| formula | symmetry | case | theory | longest distance from I to its first shell of neighbours [Å] | change in volume [%] |
|---|---|---|---|---|---|
| IAtCl2 | P-1 | at 1.5 GPa | HSE06+D3 | 2.531 | -15.61 |